| Crystal | Space group | Theory | Result |
|---|---|---|---|
| orthorhombic Be2Cd3O5 | Cmcm | r²SCAN | conventional cell volume 483.6 Å³; number of atoms in the cell 40 |
| tetragonal CdAg2SiTe4 | I-42m | r²SCAN | unit cell volume 505.1 Å³; number of atoms in the cell 16; volume per atom 31.57 Å³ |
| orthorhombic Al8CuCo6Pt | Pmmm | LDA | volume of the conventional unit cell 185.3 Å³; number of formula units Z 1 |
| monoclinic Ga3As2Sb | Pm | PBE | unit cell volume 309.1 Å³; number of formula units Z 2 |
| hexagonal MoWSe4 | P-6m2 | r²SCAN+rVV10 | cell volume (6 atoms) 124.4 Å³ |
| trigonal Al2NbHf5C4 | P3m1 | r²SCAN | conventional cell volume 178.2 Å³; number of atoms in the cell 12; volume per atom 14.85 Å³ |
| cubic W4Zn4LaBa7O24 | P-43m | r²SCAN | volume of the unit cell (40 atoms) 531.6 Å³; volume per atom 13.29 Å³ |
| monoclinic NbTaSnO6 | Cm | r²SCAN | volume of the conventional unit cell (Z = 2) 267.5 Å³; volume per atom 14.86 Å³ |